formula	space group	system	functional	remark	result
4H-silicon carbide	P6_3mc	Si_C-P_C associate	r2SCAN	-	binding energy (positive if they attract) (P_C(+1) + Si_C(+1) → P_C–Si_C(+2)) -0.24 eV; binding energy (positive if they attract) (P_C(+1) + Si_C(0) → P_C–Si_C(+1)) 0.00 eV
tetragonal TiPtRhZn	I-4m2	constrained to the TiPtNiZn lattice	r2SCAN	-	density of states within about 0.2 eV of the Fermi level 0.385 states/eV per atom; mean Fermi velocity 6.052 10⁵ m/s; Drude plasma energy (mean over directions) 5.481 eV; Drude plasma energy (along c) 7.573 eV; resistivity times mean free path, ρλ (mean over directions) 10.80 10⁻¹⁶ Ω m²; resistivity times mean free path, ρλ (in the basal plane) 21.03 10⁻¹⁶ Ω m²
rhombohedral CdInPS	R3m	Va_S defect	DD-RSH-CAM	-	transition level above valence band (+2/0) 0.85 eV; transition level below conduction band (+2/0) 0.94 eV
LiLaS2	P21/c	at 300 K	r2SCAN	-	median free path (heat carriers) 24 nm; median speed (heat carriers) 2.7 km/s; median lifetime (heat carriers) 9.1 ps
cubic CoIrCuGe	F-43m	-	r2SCAN	-	states at the Fermi level per eV per atom of its element (Co 3d) 0.36; states at the Fermi level per eV per atom of its element (Ir 5d) 0.27; states at the Fermi level per eV per atom of its element (Cu 3d) 0.14; states at the Fermi level per eV per atom of its element (Ge 4s) 0.018; states at the Fermi level per eV per atom of its element (Ge 4p) 0.14
rhombohedral rhodium sulfate (Rh2(SO4)3)	R-3	-	r2SCAN	-	vibrational free energy (50 K) 97 meV/atom; vibrational free energy (100 K) 96 meV/atom; vibrational free energy (200 K) 89 meV/atom; vibrational free energy (298 K) 76 meV/atom; vibrational free energy (600 K) 6 meV/atom; vibrational free energy (1000 K) -137 meV/atom
MgSiPAs	I212121	-	r2SCAN	without LO-TO splitting	highest zone-center phonon 464 cm⁻¹
tetragonal cobalt gallate (CoGa2O4)	P4_122	-	r2SCAN+U	-	distance to the next valence band of its spin 0.00 eV
rhombohedral CsTl2LaCl6	R3	-	r2SCAN+rVV10	-	quadrupole coupling size (La) 6.68 MHz; highest NQR line (La) 1.43 MHz
RhTe6Br3	R-3c	-	r2SCAN	-	r2SCAN gap without the coupling 1.32 eV
rhombohedral ordered Mg0.25Cd0.75S	R3m	-	PBEsol	-	lowest optical phonon at the zone centre (negative if imaginary) 33.84 cm⁻¹; mean electronic relative permittivity 5.699; long-wavelength refractive index (mean over directions) 2.387
tetragonal NaMgP	P4/nmm	-	r2SCAN	-	electron mass (in the ab plane) 0.28 m_e; electron mass (along c) 0.91 m_e